crystal	symmetry	system	theory	remark	result
cubic ScAg$_{2}$Al	No. 225	dilute limit of Sn doping	DFT-r2SCAN	it replaces Al	enthalpy of solution at saturation 0.16 eV; volume difference relative to the pure host 6.7 Å³ per solute atom; strongest solute–vacancy binding energy among neighboring sites 0.22 eV
Cs2MnVS4	Fddd	-	r2SCAN+rVV10	-	total magnetic moment per atom 0.5 μB per atom
tetragonal Ti$_{4}$FeCu$_{3}$	No. 123	-	EAM (force field)	-	mean atomic volume 15 Å^3/atom
tetragonal Mg$_{4}$PdAg$_{3}$	No. 123	-	DFT-r2SCAN	-	avg. Bader charge (Mg) 1.56 e; avg. Bader charge (Pd) -1.81 e; avg. Bader charge (Ag) -1.48 e
rhombohedral Cs$_{4}$Ce$_{3}$AgS$_{8}$	No. 166	-	r2SCAN+rVV10	-	shortest Ce–S bond length 2.76 angstrom; shortest Ag–S bond length 2.88 angstrom; shortest Cs–S bond length 3.42 angstrom
15R-SiC	-	-0.8% biaxial strain parallel to (11$\bar{2}$0)	non-SCC DFTB (tight binding)	-	lowest optical phonon frequency at Γ (imaginary shown as negative) 173.7 cm-1
rhombohedral ZrHTeI	No. 160	-	r2SCAN+rVV10	-	shortest Zr–H bond length 2.18 angstrom; shortest Zr–Te bond length 2.91 angstrom; shortest H–I bond length 2.98 angstrom
orthorhombic VCoAs	No. 62	-	DFT-r2SCAN	-	As 4p PDOS per atom integrated over occupied states 3.8; mean energy of the filled arsenic 4p states measured from the valence band edge -5.14 eV
rhombohedral KScTe$_{2}$	No. 166	-	DFT-r2SCAN	-	r2SCAN phonon thermal conductivity in the a direction at room temperature from Boltzmann transport theory 3.85 W/m·K; lattice thermal conductivity along the b axis at room temperature (BTE, r2SCAN) 3.85 W/m·K; c-axis phonon thermal conductivity κ$_{ph}$ at room temperature (Boltzmann transport equation, r²SCAN meta-GGA) 2.44 W/m·K; Λ at κ$_{cum}$/κ$_{L}$ = 0.5 (r2SCAN phonon BTE, 300 K) 14.1 nm; r2SCAN-BTE orientationally averaged lattice thermal conductivity at room temperature in the isotopically pure limit 3.45 W/m·K; four-phonon (4ph) share of scattering among the phonons responsible for heat transport at room temperature from the Peierls–Boltzmann equation in r2SCAN 10.8 %
orthorhombic MnFeSiO$_{4}$	No. 62	-	r2SCAN+U	-	electric field gradient V$_{zz}$ at Si 1.49 ×10²¹ V/m²; asymmetry parameter η of the Si EFG tensor 0.98
tetragonal MnFeAl	No. 129	-	DFT-r2SCAN	-	electric field gradient V$_{zz}$ at Al -1.00 ×10²¹ V/m²; asymmetry parameter η of the Al EFG tensor 0.00; magnitude of C$_{Q}$(Al) 3.53 MHz; highest pure quadrupole resonance frequency of aluminum 1.06 MHz
orthorhombic BaCa$_{2}$Au$_{4}$	No. 71	-	DFT-r2SCAN	-	hyperbolic bandwidth 0.00 eV; average interband contribution to Im(ε) in the 800–2500 nm range 24
amorphous Al$_{2}$O$_{3}$-TiO$_{2}$-La$_{2}$O$_{3}$ (molar ratio 39.5:45:15.5)	-	-	r2SCAN with HSE06's shift	a learned potential made the glass	calculated Tauc optical gap 4.578 eV; refractive index at a wavelength of 633 nm 1.955
trigonal CoBPO$_{4}$(OH)$_{2}$	No. 152	-	r2SCAN+U	-	spontaneous magnetization 0.34 T
rhombohedral La$_{2}$BiSb	No. 166	-	DFT-HSE06	-	calculated energy gap 0.0 eV
CrNi6In	P4/mmm	-	r2SCAN with spin–orbit coupling	-	MAE per unit volume -0.21 MJ/m³; anisotropy energy E$_{ani}$ -0.12 meV per magnetic atom; spin contribution to the magnetization 0.17 T
cubic LiTiPtIn	No. 216	temperature: 600, carriers: holes, doping: 19	r2SCAN's bands with HSE06's correction to the gap (with spin-orbit coupling)	-	calculated band gap in the presence of spin-orbit coupling 1.33 eV
cubic Y$_{2}$O$_{3}$	No. 206	complex formed by a missing yttrium atom and an aluminum substitutional on yttrium (VY–AlY)	DFT-HSE06	the host may rearrange around Al_Y–v_Y(-1)	magnetic moment (q = -1) 0 Bohr magnetons
Ca5Al2P6	Pbam	-	r2SCAN with spin–orbit coupling	The undoped crystal's own electrons and holes change the coefficient by 10 μV/K or more up to 10¹⁹ per cm³ at 900 K, and the second set's often at heavier doping and lower temperature too. Those values hang on the gap, and on giving electrons and holes the same relaxation time. r2SCAN usually makes a gap too narrow. HSE06 gives these bands a gap of 1.19 eV	a-axis electrical conductivity per relaxation time σ/τ of the undoped material at 600 K 0.00070 ×10¹⁸ per Ω m s; a-axis electrical conductivity per relaxation time σ/τ of the undoped material at 900 K 0.012 ×10¹⁸ per Ω m s; intrinsic σ/τ along b at 600 K 0.0029 ×10¹⁸ per Ω m s; intrinsic σ/τ along b at 900 K 0.054 ×10¹⁸ per Ω m s; undoped conductivity σ along lattice vector c divided by scattering time τ at 600 K 0.010 ×10¹⁸ per Ω m s; undoped conductivity σ along lattice vector c divided by scattering time τ at 900 K 0.22 ×10¹⁸ per Ω m s
monoclinic BaTiO$_{3}$	No. 12	-	DFT-r2SCAN	-	Ba 5p PDOS per atom integrated over occupied states 5.9; mean energy of the filled barium 5p states measured from the valence band edge -10.51 eV; Ti 3d PDOS per atom integrated over occupied states 2.1; mean energy of the filled titanium 3d states measured from the valence band edge -2.37 eV; O 2p PDOS per atom integrated over occupied states 5.1; mean energy of the filled oxygen 2p states measured from the valence band edge -1.59 eV
tetragonal Y$_{2}$PtCu	No. 123	-	DFT-HSE06	-	lowest optical phonon frequency at Γ (imaginary shown as negative) 38.15 cm-1
MgGeTe2	R-3m	self-trapped electron	r2SCAN+rVV10	no self-trapped carrier was found	stabilisation energy of the self-trapped state 0.00 eV
tetragonal ErMoO$_{4}$	No. 141	-	r2SCAN+SOC	doubtful	total magnetic moment per atom 0.3 μB per atom
fcc La(1 1 0) surface	-	terminated by a half layer of La, with La beneath	DFT-r2SCAN	-	mean of the two principal surface stresses (tension positive) 1.0 N/m
cubic Cu$_{3}$AsS$_{4}$	No. 215	-	DFT-r2SCAN	-	minimum site-exchange energy of two unlike atoms 1.33 eV
K2Cd2O3	P21/c	-	DFT-HSE06	-	calculated smallest direct band-gap energy E$_{g}$,dir 1.93 eV; calculated band gap in the presence of spin-orbit coupling 1.93 eV
Hf3RuAl3Ge2	P-62m	-	DFT-r2SCAN	-	stiffness matrix element C$_{11}$ 213 GPa; stiffness matrix element C$_{12}$ 104 GPa; stiffness matrix element C$_{13}$ 104 GPa; stiffness matrix element C$_{33}$ 245 GPa; stiffness matrix element C$_{44}$ 95.7 GPa
orthorhombic Zr$_{2}$TeS	No. 26	-	DFT-HSE06	-	v$_{t}$ (polycrystal) 2.820 km s⁻¹; θ$_{D}$ from the mean sound velocity 332.1 K
Fm-3m Cu(110) on Fm-3m SrS(100), fit 2	-	-	r2SCAN+rVV10	this method failed a lab check: work of separation	work of interfacial separation 0.975 J m⁻²
monoclinic BaHI$_{3}$O$_{9}$	No. 14	electron trapped by its own lattice distortion	DFT-r2SCAN	-	stabilisation energy of the self-trapped state 1.25 eV; energy level below the conduction band minimum 2.72 eV; energy cost of the lattice distortion 1.47 eV; hopping activation energy E$_{a}$ 0.47 eV
monoclinic Sc$_{6}$PtAl$_{3}$	No. 11	-	DFT-r2SCAN	-	enthalpy of formation -0.6 eV/atom
cubic Ca$_{3}$Rh$_{4}$Ga$_{4}$	No. 217	-	DFT-r2SCAN	-	total magnetic moment per atom 0.0 μB per atom